{"formula": "Li4TaNb3O12", "sg": "R3", "case": "Cr on Li's site, site 3a at 0 0 0.5, in the growth that favours it most", "xc": "r2SCAN with HSE06 band edges", "remark": "further charges may be stable", "formation energy in the +5 charge state with the Fermi level at the valence band maximum [eV]": -12.28, "formation energy in the +4 charge state with the Fermi level at the valence band maximum [eV]": -10.96, "formation energy in the +3 charge state with the Fermi level at the valence band maximum [eV]": -9.56, "formation energy in the +2 charge state with the Fermi level at the valence band maximum [eV]": -7.69, "formation energy in the +1 charge state with the Fermi level at the valence band maximum [eV]": -3.41}
{"formula": "elpasolite AlF6K2Li", "xc": "r2SCAN", "⟨q_Bader⟩(K) [e]": 0.89, "⟨q_Bader⟩(Li) [e]": 0.93, "⟨q_Bader⟩(Al) [e]": 2.63, "⟨q_Bader⟩(F) [e]": -0.89}